DFT results

crystal & space group & theory & result \\
\hline
BaNiSnGe$_{2}$ & I4mm & r²SCAN+SOC & conventional cell volume (10 atoms) 221.1 Å³; volume per atom 22.11 Å³ \\
Zr$_{3}$S & R$\bar{3}$c & r2SCAN & cell volume (hexagonal axes, Z = 6) 523.7 Å³ \\
Ce2ZrO6 & P-3m1 & PBE & unit cell volume 115.0 Å³; number of atoms in the cell 9; volume per atom 12.78 Å³ \\
TiV3O8 & P1 & r²SCAN+U & unit cell volume (Z = 2) 278.2 Å³ \\
TaVPd$_{10}$ & C2/m & PBEsol & unit cell volume (24 atoms) 349.2 Å³ \\
BaIn$_{4}$Bi$_{2}$ & C2/m & PBEsol & cell volume (14 atoms) 421.1 Å³; volume per atom 30.08 Å³ \\
MgCd$_{2}$SnO$_{4}$ & P3m1 & PBE & volume of the conventional unit cell (8 atoms) 130.9 Å³; volume per atom 16.37 Å³ \\
CoSbF$_{6}$ & P$\bar{1}$ & r²SCAN+U+rVV10 & unit cell volume 419.8 Å³; number of atoms in the cell 32 \\